Computed values

compound & symmetry & case & theory & result & experimental value \\
\hline
tantalum monophosphide & I4$_1$md & -1.2% uniaxial strain along [001] & GGA-PBEsol & lowest optical phonon frequency at Γ (imaginary shown as negative) 145.3 1/cm & - \\
coloradoite (mercury(II) telluride) & - & -1% uniaxial strain along [111] & PET-OMAD-S+D3(BJ) (machine-learned potential) & lowest optical phonon frequency at Γ (imaginary shown as negative) 120.5 1/cm & - \\
barium bismuth oxide & R3 & - & r²SCAN & lowest optical phonon frequency at Γ (imaginary shown as negative) 90.40 1/cm; orientationally averaged electronic relative permittivity ε$_r$,∞ 4.722; n$_{avg}$ (long-wavelength limit, mean over directions) 2.173; double refraction (n$_e$ − n$_o$) -0.267 & BaBiO3 (C2/m): electronic permittivity 5.7 \\
GaAl$_2$N$_2$P & P3m1 & - & SevenNet-l3i5 (machine-learned potential) & lowest optical phonon frequency at Γ (imaginary shown as negative) 88.35 1/cm & - \\
Ca$_4$P$_2$ClBr & P2/m & - & GAM & lowest optical phonon frequency at Γ (imaginary shown as negative) 57.91 1/cm; orientationally averaged electronic relative permittivity ε$_r$,∞ 5.071; n$_{avg}$ (long-wavelength limit, mean over directions) 2.252 & - \\
CrIr$_3$ intermetallic & Pm$\bar{3}$m & - & HSEsol & lowest optical phonon frequency at Γ (imaginary shown as negative) 138.9 1/cm & - \\
KSrMg$_4$ intermetallic & F$\bar{4}$3m & - & GGA-PBEsol & lowest optical phonon frequency at Γ (imaginary shown as negative) 104.1 1/cm; electron-phonon mass enhancement parameter λ 0.374; electronic MFP λ$_e$ (T = 300 K) 8.303 nm & - \\
Al5PBi2Sb2 & I-4m2 & - & MACE-MPA-0 (machine-learned potential) & lowest optical phonon frequency at Γ (imaginary shown as negative) 43.01 1/cm & - \\